First-principles data

We ran revTPSS on chalcopyrite AgFeSe2 (space group I-42d) and found that its spin magnetic moment of Fe is 3.19 μ_B.